Calculated properties

Within r2SCAN+rVV10, a-Ge32Sb27Te41 (remark: a learned potential made the glass) is found to have a phonon entropy Sph (T = 300 K) of 5.54 k_B per atom and a vibrational zero-point energy of 20.6 meV atom⁻¹.

a-B60C17N15H8 (ρ = 2.468 g/cm³) was studied in r2SCAN+rVV10 (remark: a learned potential made the glass), where its phonon entropy Sph (T = 300 K) equals 0.744 k_B per atom and its vibrational zero-point energy equals 148 meV atom⁻¹.

La7MnBr12 in P-1 was studied in r2SCAN+rVV10, where its hull distance equals 59 meV atom⁻¹, its E_coh per atom equals 4.36 eV/atom, its DOS at the Fermi level equals 0.20 per eV per atom, its bare electronic specific heat coefficient γ equals 9.4 mJ/(mol K²) and its D_calc equals 4.64 g/cm³.

Within r2SCAN+rVV10, Cu2IBr4 in P1 is found to have a hull distance of 115 meV atom⁻¹, an E_coh per atom of 2.48 eV/atom, a DOS at the Fermi level of 0.23 per eV per atom, a bare electronic specific heat coefficient γ of 3.78 mJ/(mol K²), a D_calc of 4.70 g/cm³ and a formation energy E_f calculated with spin–orbit coupling (SOC) of -0.247 eV/atom.

orthorhombic Zr3NbTi2Ge4 in Amm2, #38 (-0.8% isotropic strain within the (100) plane) was studied in PBEsol+DMFT, where its γ equals 23.10 mJ/(mol K²).

tetragonal TiGeO4 in I-4m2, #119 was studied in DFT (PBEsol), where its αV/3 (300 K) equals 3.369 ×10⁻⁶ K⁻¹, its average Grüneisen parameter at 300 K equals 0.717, its constant-pressure heat capacity (Cp) at 300 K equals 108.00 J/(mol K) and its 298.15 K entropy equals 92.82 J/(mol K).

tetragonal YOCl was studied in DFT (r2SCAN), where its lattice vibrational entropy at 50 K equals 6.0 J/(mol K), its lattice vibrational entropy at 100 K equals 22.2 J/(mol K), its lattice vibrational entropy at 200 K equals 53.4 J/(mol K), its lattice vibrational entropy at 298 K equals 77.4 J/(mol K), its lattice vibrational entropy at 600 K equals 125.4 J/(mol K) and its lattice vibrational entropy at 1000 K equals 162.6 J/(mol K).

Experimentally, FeSi (P213) has a linear thermal expansion coefficient of 13 10⁻⁶/K (298 K), a heat capacity of 48.5 J/(mol K) (298 K) and a standard entropy of 46.02 J/(mol K). ε-FeSi in P213 was studied in DFT (PBEsol), where its lowest Γ-point phonon frequency excluding acoustic modes (imaginary reported as negative) equals 212.1 cm-1, its αV/3 (300 K) equals 6.990 ×10⁻⁶ K⁻¹, its average Grüneisen parameter at 300 K equals 1.579, its constant-pressure heat capacity (Cp) at 300 K equals 41.58 J/(mol K) and its 298.15 K entropy equals 37.08 J/(mol K).

tetragonal ZnMnSnO4 in P4122, #91 was studied in r2SCAN+U, where its molar heat capacity at constant volume at 50 K equals 21.0 J/(mol K), its molar heat capacity at constant volume at 100 K equals 58.1 J/(mol K), its molar heat capacity at constant volume at 200 K equals 111.3 J/(mol K), its molar heat capacity at constant volume at 298 K equals 137.9 J/(mol K), its molar heat capacity at constant volume at 600 K equals 163.8 J/(mol K) and its molar heat capacity at constant volume at 1000 K equals 170.8 J/(mol K).

Within DFT (r2SCAN), Sc2RuNi in Fm-3m is found to have a lowest Γ-point phonon frequency excluding acoustic modes (imaginary reported as negative) of 166.1 cm-1, an αV/3 (300 K) of 8.897 ×10⁻⁶ K⁻¹, an average Grüneisen parameter at 300 K of 1.494, a constant-pressure heat capacity (Cp) at 300 K of 95.20 J/(mol K) and a 298.15 K entropy of 120.88 J/(mol K).

Within PBEsol+DMFT, trigonal Rh2Al3 in P-3m1, #164 is found to have a γ of 7.115 mJ/(mol K²).

Within PBEsol+DMFT, orthorhombic Co2ZnSi in Cmmm, #65 is found to have a γ of 7.740 mJ/(mol K²).

MoPt in Pmma (-1% uniaxial strain along [100]) was studied in PBEsol+DMFT, where its γ equals 4.260 mJ/(mol K²).

Within r2SCAN+U, rhombohedral ordered Sr1.75Ca0.25MnFeO6 in R3m, #160 is found to have a hull distance of 27 meV atom⁻¹, a DOS at the Fermi level of 0.19 per eV per atom, a bare electronic specific heat coefficient γ of 4.6 mJ/(mol K²) and a D_calc of 5.49 g/cm³.

Sr2MgCu2 in P4/mbm was studied in DFT (r2SCAN), where its hull distance equals 80 meV atom⁻¹, its E_coh per atom equals 2.63 eV/atom, its DOS at the Fermi level equals 0.62 per eV per atom, its bare electronic specific heat coefficient γ equals 7.35 mJ/(mol K²) and its D_calc equals 4.02 g/cm³.

rhombohedral Y8C3Se3S in R-3m, #166 was studied in DFT (r2SCAN), where its hull distance equals 10 meV atom⁻¹, its E_coh per atom equals 5.86 eV/atom, its DOS at the Fermi level equals 0.32 per eV per atom, its bare electronic specific heat coefficient γ equals 11.4 mJ/(mol K²) and its D_calc equals 5.25 g/cm³.

A15 Nb3Pb was studied in PBEsol+DMFT, where its γ equals 21.916 mJ/(mol K²).

Within PBEsol+DMFT, rhombohedral WRu4NiAl2 in R-3m, #166 (-1.2% isotropic strain within the (10-10) plane) is found to have a γ of 15.744 mJ/(mol K²).

HfPd6Al in P4/mmm was studied in DFT (r2SCAN), where its hull distance equals 3 meV atom⁻¹, its E_coh per atom equals 5.09 eV/atom, its DOS at the Fermi level equals 0.32 per eV per atom, its bare electronic specific heat coefficient γ equals 6.00 mJ/(mol K²), its D_calc equals 11.56 g/cm³ and its formation energy E_f calculated with spin–orbit coupling (SOC) equals -0.770 eV/atom.

Within PBEsol+DMFT, rhombohedral MoAgCl6 in R-3, #148 (ε_[1-100] = +1%, uniaxial) is found to have a γ of 40.992 mJ/(mol K²).

Within r2SCAN+rVV10, harmonic, tetragonal Ag2CdGeS4 in I-4, #82 (element: Ge) is found to have a r2SCAN ratio of the top to the bottom of the first phonon gap (1 if gapless) of 1.22, an E_ZPE (r2SCAN) of 34.0 meV atom⁻¹, a r2SCAN vibrational entropy at 298 K of 296.0 J/(mol K), a Ge phonon band center from r2SCAN of 206 cm-1, a germanium mean force constant ⟨F⟩ calculated with r2SCAN of 246 N/m and a one-dimensional root-mean-square displacement of germanium at 0 K from r2SCAN of 0.0426 angstrom.

trigonal MoPt3Si5 in P3m1, #156 was studied in PBEsol+DMFT, where its γ equals 10.737 mJ/(mol K²).

Ca2CuF8 in C2/m (+2% biaxial strain in the (010) plane) was studied in PBEsol+DMFT, where its γ equals 45.71 mJ/(mol K²).

As measured, NiTe (P63/mmc) has a standard entropy of 19.13 cal/(mol K) (NiAs type, 298 K). Within DFT (r2SCAN), NiAs-type NiTe is found to have a lattice vibrational entropy at 50 K of 9.6 J/(mol K), a lattice vibrational entropy at 100 K of 30.6 J/(mol K), a lattice vibrational entropy at 200 K of 60.4 J/(mol K), a lattice vibrational entropy at 298 K of 79.4 J/(mol K), a lattice vibrational entropy at 600 K of 113.8 J/(mol K) and a lattice vibrational entropy at 1000 K of 139.2 J/(mol K).

orthorhombic YRhPdAu in Pmmm, #47 was studied in DFT (r2SCAN), where its hull distance equals 9 meV atom⁻¹, its E_coh per atom equals 5.03 eV/atom, its DOS at the Fermi level equals 0.52 per eV per atom, its bare electronic specific heat coefficient γ equals 4.88 mJ/(mol K²), its D_calc equals 11.81 g/cm³ and its formation energy E_f calculated with spin–orbit coupling (SOC) equals -0.763 eV/atom.

rhombohedral BaPd2Ga in R-3m, #166 was studied in PBEsol+DMFT, where its γ equals 4.492 mJ/(mol K²).

a-Ge36Si17Sb16Te31 was studied in r2SCAN+rVV10 (remark: a learned potential made the glass), where its phonon entropy Sph (T = 300 K) equals 4.75 k_B per atom and its vibrational zero-point energy equals 29.1 meV atom⁻¹.

Within r2SCAN+rVV10, monoclinic C4H14O6P2Sn in P21/c, #14 is found to have a lattice vibrational entropy at 50 K of 43 J/(mol K), a lattice vibrational entropy at 100 K of 122 J/(mol K), a lattice vibrational entropy at 200 K of 256 J/(mol K), a lattice vibrational entropy at 298 K of 359 J/(mol K), a lattice vibrational entropy at 600 K of 613 J/(mol K) and a lattice vibrational entropy at 1000 K of 859 J/(mol K).

Within PBEsol+DMFT, Co2AgGe4 in R-3m is found to have a γ of 8.316 mJ/(mol K²).

Measurements on CuGe2P3 (E1, F-43m) find a bulk modulus of 86.7 GPa. Measurements on CuGe2P3 (phase not stated) find a density of 4.318 g/cm³ and a heat capacity of 130 J/(mol K) (300 K). Within DFT (r2SCAN), orthorhombic CuGe2P3 in Imm2, #44 is found to have a mean atomic volume Vat (T = 300 K) of 19.30 Å³ per atom, a ρ(300 K) of 4.33 g/cm³, a B_static of 89 GPa, a bulk modulus (0 K) of 87 GPa, a bulk modulus (300 K) of 86 GPa and a heat capacity Cp at 300 K of 132.0 J/(mol K).

orthorhombic Cu5Au6 in Immm, #71 was studied in DFT (r2SCAN), where its hull distance equals 31 meV atom⁻¹, its E_coh per atom equals 3.66 eV/atom, its DOS at the Fermi level equals 0.30 per eV per atom, its bare electronic specific heat coefficient γ equals 7.7 mJ/(mol K²), its D_calc equals 14.8 g/cm³ and its formation energy E_f calculated with spin–orbit coupling (SOC) equals -0.032 eV/atom.

orthorhombic ZnPd2AuO6 in Cmmm, #65 was studied in DFT (r2SCAN), where its hull distance equals 34 meV atom⁻¹, its E_coh per atom equals 3.65 eV/atom, its DOS at the Fermi level equals 0.12 per eV per atom, its bare electronic specific heat coefficient γ equals 2.8 mJ/(mol K²), its D_calc equals 8.31 g/cm³ and its formation energy E_f calculated with spin–orbit coupling (SOC) equals -0.647 eV/atom.